First-principles data

Compound; Symmetry; Method; Computed min. direct gap [eV]
ZnMn₃(P₂O₇)₂; P2₁/c, No. 14; HSE06 hybrid DFT; 4.51